We ran r2SCAN+rVV10 on C$_{20}$H$_{14}$F$_4$O$_4$ in P-1 and found that its unit cell volume (42 atoms) is 398.6 Å³ and its volume per atom is 9.490 Å³.
We ran DFT (PBEsol) on Br$_3$ClIn$_2$Se in Fmm2 and found that its cell volume is 892.7 Å³ and its number of atoms in the cell is 28.